CdLu3N [Pm-3m, no. 221]
functional: PBEsol
lowest optical phonon frequency at Γ (imaginary shown as negative): 80.38 cm-1

TiPH [F-43m, no. 216]
functional: HSE12
lowest optical phonon frequency at Γ (imaginary shown as negative): -537.6 cm-1

KAg2Sb [Fm-3m, no. 225]
functional: AM05
lowest optical phonon frequency at Γ (imaginary shown as negative): 45.27 cm-1

Zn2HgAsI3 [Pm], +1.6% biaxial strain in the (010) plane
functional: PBEsol
lowest optical phonon frequency at Γ (imaginary shown as negative): 23.38 cm-1

KNa2P [Pmmn, no. 59]
functional: PET-OMAD-S (machine-learned potential)
lowest optical phonon frequency at Γ (imaginary shown as negative): 56.41 cm-1

Au2AgNiIn2 [C2, no. 5]
functional: PBEsol
lowest optical phonon frequency at Γ (imaginary shown as negative): 29.27 cm-1

EuC2 (europium dicarbide) [I4/mmm, no. 139], +2% biaxial strain in the (001) plane
functional: PET-OMat-S (machine-learned potential)
lowest optical phonon frequency at Γ (imaginary shown as negative): 204.7 cm-1

SrMn2Cl6 [P-31m, no. 162]
functional: HSE06
lowest optical phonon frequency at Γ (imaginary shown as negative): 62.77 cm-1

Ti2Rh2Co3Ni [Fmmm, no. 69]
functional: PBEsol
lowest optical phonon frequency at Γ (imaginary shown as negative): 111.7 cm-1

Tl2ZrCl4IBr [Cm, no. 8]
functional: PBEsol
lowest optical phonon frequency at Γ (imaginary shown as negative): 21.91 cm-1
average electronic part of the relative permittivity: 4.556
mean long-wavelength refractive index: 2.134

InAlPSb [P2221, no. 17]
functional: MACE-MPA-0 (machine-learned potential)
lowest optical phonon frequency at Γ (imaginary shown as negative): 49.74 cm-1

MgHg6Te7 [R3m, no. 160]
functional: BEEF-vdW
lowest optical phonon frequency at Γ (imaginary shown as negative): 11.58 cm-1